Computed values

BaSrAs2O6 (Cm) by DFT-PBEsol => unit-cell volume (20 atoms) 288.4 Å³
MgCd3Te4 (Cm) by PET-OMat-S (machine-learned potential) => unit-cell volume 574.0 Å³, number of atoms in the cell 16, volume per atom 35.87 Å³
La2FeAlO6 (R32) by DFT (r2SCAN) => unit-cell volume (hexagonal axes, Z = 6) 691.2 Å³, volume per atom 11.52 Å³
Fe7Co2 (P-3m1) by DFT (LDA) => unit-cell volume (9 atoms) 95.20 Å³
LuBiO4 (C2/c) by DFT-PBEsol => unit-cell volume 302.8 Å³, number of atoms in the cell 24, volume per atom 12.62 Å³
CuInTe2 (I-42d) by r2SCAN+rVV10 => unit-cell volume (16 atoms) 477.0 Å³
ScHf2N3 (P-3m1) by DFT (r2SCAN) => unit-cell volume (6 atoms) 69.06 Å³
Mg15BeO16 (R3m) by r2SCAN0 => unit-cell volume (hexagonal axes, 96 atoms) 861.1 Å³
bcc Mo by DFT (LDA) => unit-cell volume 29.98 Å³, number of atoms in the cell 2, volume per atom 14.99 Å³
BaCa2Br6 (P-31m) by r2SCAN0 => unit-cell volume (Z = 1) 332.1 Å³, volume per atom 36.90 Å³
AcCl3 (P6_3/m) by r2SCAN+rVV10 => unit-cell volume (Z = 2) 228.6 Å³
Ag2CdO(CO3) (Pmn2_1) by r2SCAN+rVV10 => unit-cell volume (16 atoms) 222.9 Å³, volume per atom 13.93 Å³
CrGe2S3 (Immm) by SevenNet-l3i5 (machine-learned potential) (remark: doubtful: it relaxed to a cell whose proportions differ from the given one's by over 8%) => unit-cell volume (Z = 2) 222.1 Å³
Y3ScGeBiTe2 (Pm) by HSE03 => unit-cell volume 223.8 Å³, number of atoms in the cell 8
PbO2 (R-3m) by r2SCAN+rVV10 => unit-cell volume (hexagonal axes) 116.2 Å³, number of atoms in the cell 9
Ba2WMoO8 (I-4) by DFT-PBEsol => unit-cell volume 393.6 Å³, number of formula units Z 2, volume per atom 16.40 Å³
LuTaN2 (P6_3/mmc) by DFT (r2SCAN) => unit-cell volume (8 atoms) 93.03 Å³, volume per atom 11.63 Å³
PbSe (F-43m) by DFT-PBEsol => unit-cell volume (Z = 4) 312.5 Å³
Zr6CdGa (Pm-3) by DFT-PBEsol => unit-cell volume (8 atoms) 165.0 Å³
YCuTeS (Pnma) by r2SCAN+D4 => unit-cell volume (16 atoms) 387.5 Å³
Ba3Mn2TiO9 (R-3m) by r2SCAN+U => unit-cell volume (hexagonal axes, 45 atoms) 597.6 Å³, volume per atom 13.28 Å³
BiAs2InSe2Te4 (Pm) by rev-vdW-DF2 => unit-cell volume (20 atoms) 579.5 Å³
Y8In3GaO2 (Pm) by DFT-PBEsol => unit-cell volume 349.0 Å³, number of formula units Z 1, volume per atom 24.93 Å³
Ti6PdPt (Pm-3) by HISS => unit-cell volume (Z = 1) 126.0 Å³
Y2CuIn8 (P4/mmm) by DFT (r2SCAN) => unit-cell volume (11 atoms) 260.3 Å³, volume per atom 23.66 Å³
Pt2Zn2Si (P-3m1) by BLYP (remark: doubtful: it relaxed to a cell whose proportions differ from the given one's by over 8%) => unit-cell volume (Z = 1) 85.89 Å³
CrB-type MnB by DFT (r2SCAN) => unit-cell volume (8 atoms) 66.72 Å³
In3Al2P3As2 (Imm2) by hybrid DFT (HSE06) => unit-cell volume 489.8 Å³, number of formula units Z 2
Be5Sc (P6/mmm) by DFT (r2SCAN) => unit-cell volume 62.60 Å³, number of atoms in the cell 6
Cd2MgZn3S2Se4 (P1) by PET-MAD-S 1.6+D3(BJ) (machine-learned potential) => unit-cell volume (12 atoms) 283.7 Å³, volume per atom 23.64 Å³
CeNiPb (P6_3/mmc) by DFT (r2SCAN) => unit-cell volume 136.1 Å³, number of atoms in the cell 6, volume per atom 22.69 Å³
Fe3O4 (Cmmm) by DFT (r2SCAN) => unit-cell volume (28 atoms) 296.0 Å³